Na2Se2S (space group Cmc21, #36) | DFT-LDA | cell volume: 443.2 Å³ | number of atoms in the cell: 20
BaTeCl (space group C2/m, #12) | r²SCAN | cell volume (Z = 4): 417.9 Å³
BiGe6As (space group R3m, #160) | PET-OMat-S (machine-learned potential) | cell volume (hexagonal axes): 542.7 Å³ | number of formula units Z: 3 | volume per atom: 22.61 Å³
RuRh3Au4 (space group C222, #21) | WC | cell volume (Z = 2): 246.3 Å³
YBi2O4Br (space group P4/mmm, #123) | r²SCAN | cell volume: 139.5 Å³ | number of atoms in the cell: 8
Hf4CdSnC2 (space group P-6m2, #187) | GGA-PBE | cell volume (Z = 1): 141.4 Å³
La5Ir2Sb (space group I4/mcm, #140) | r²SCAN | cell volume (32 atoms): 932.8 Å³
half-Heusler MnNiSb | r2SCAN+rVV10 | cell volume (Z = 4): 201.7 Å³
Eu3AsCl3 (space group Pm-3m, #221) | r2SCAN+rVV10 | cell volume: 206.3 Å³ | number of formula units Z: 1
hcp chromium(I) hydride | GGA-PBEsol | cell volume (Z = 2): 26.04 Å³ | volume per atom: 6.510 Å³
AlCu (space group Cmmm, #65) | GGA-PBE | cell volume: 55.83 Å³ | number of formula units Z: 2
CsCl-type ruthenium monoaluminide | CHGNet 0.3.0 (machine-learned potential) | cell volume (2 atoms): 26.96 Å³
Y2Ir3Al5 (space group Ibam, #72) | r²SCAN | cell volume: 712.4 Å³ | number of formula units Z: 4
GaAl2P2As (space group P3m1, #156) | GFN1-xTB (tight binding) | cell volume (6 atoms): 131.3 Å³ | volume per atom: 21.88 Å³
Ga2SSe2 (space group Imm2, #44) | SevenNet-0+D3(BJ) (machine-learned potential) | cell volume: 233.5 Å³ | number of atoms in the cell: 10
Pd3Cu (space group P63/mmc, #194) | PBEsol+SOC | cell volume (Z = 2): 110.8 Å³
Ca2Au6Si3 (space group P-62m) | r²SCAN | cell volume (Z = 1): 216.6 Å³ | volume per atom: 19.69 Å³
MgTaPt6 (space group P4/mmm, #123) | EAM (force field) | cell volume: 126.5 Å³ | number of formula units Z: 1 | volume per atom: 15.81 Å³
GdPtHgZn (space group F-43m, #216) | GGA-PBE | cell volume (Z = 4): 328.5 Å³ | volume per atom: 20.53 Å³
Ca3MgO4 (space group Pmmm, #47) | GGA-PBEsol | cell volume (Z = 1): 100.5 Å³
Ti4TaV3Mn2 (space group Amm2, #38) | PET-OMAD-S (machine-learned potential) | cell volume (20 atoms): 280.3 Å³
Co13Cu3 (space group Amm2) | r²SCAN | cell volume (Z = 2): 347.2 Å³ | volume per atom: 10.85 Å³
Sc2GeTe4 (space group C2/m, #12) | r²SCAN | cell volume: 421.1 Å³ | number of formula units Z: 2
SiGeN2O (space group P1) | r2SCAN+D3(BJ)-ATM | cell volume: 121.1 Å³ | number of formula units Z: 2